WO3 [P21/c] | HSE06 | unit-cell volume (16 atoms) 220.0 Å³ | volume per atom 13.75 Å³
ScAl2Si [No. 119] | PBEsol+SOC | cell volume (Z = 2) 129.6 Å³
YScInN3 [No. 107] | PBEsol | unit cell volume (Z = 2) 153.3 Å³ | volume per atom 12.78 Å³
TaCo2 [No. 63] | PBEsol | volume of the unit cell (12 atoms) 148.1 Å³
Ti2HfBi [No. 123] | HSE06 | unit-cell volume 79.40 Å³ | number of formula units Z 1
Mo6PbSe4S4 [No. 2] | GFN1-xTB (tight binding) | cell volume (Z = 1) 315.4 Å³ | volume per atom 21.02 Å³
AuCu3Sn4 [No. 10] | PBE | cell volume V 164.1 Å³ | number of formula units Z 1
Ca2Pd3Au [No. 166] | r²SCAN+rVV10 | conventional cell volume (hexagonal axes) 343.4 Å³ | number of atoms in the cell 18
CuInGa4Se8 [No. 111] | r²SCAN+rVV10 | unit cell volume 338.1 Å³ | number of atoms in the cell 14 | volume per atom 24.15 Å³
TlBaSCl [No. 160] | r²SCAN+rVV10 | unit cell volume (hexagonal axes) 399.6 Å³ | number of atoms in the cell 12
ZrNb3C4 [R-3m] | r²SCAN | unit cell volume (hexagonal axes, Z = 3) 279.8 Å³
NbGa [No. 65] | r²SCAN+rVV10 | cell volume V 65.36 Å³ | number of formula units Z 2
PdPt2Pb2 [No. 166] | HSE06 | cell volume V (hexagonal axes, 15 atoms) 316.3 Å³
AlGaPBi [Cc] | HSE06 | volume of the conventional unit cell (Z = 4) 407.0 Å³
SrLuAgSe3 [Cmcm] | BEEF-vdW | unit cell volume 625.9 Å³ | number of atoms in the cell 24
TiV5C4 [P4/m] | SevenNet-l3i5 (machine-learned potential) | volume of the conventional unit cell (10 atoms) 96.63 Å³ | volume per atom 9.663 Å³